Calculated properties

compound	symmetry	method	result
tetragonal HgCd₈Be₇O₁₆	#82	r2SCANh	cell volume V (64 atoms) 700.8 Å³; volume per atom 10.95 Å³
antiperovskite Ti₃AlN	-	PBEsol	cell volume V (5 atoms) 68.22 Å³